We ran PBEsol+DMFT on CaNiGe [P4/nmm] and found that its γ is 5.832 mJ/(mol K²).
We ran PBEsol+DMFT on WTaRu6 [P-6m2] and found that its γ is 31.240 mJ/(mol K²).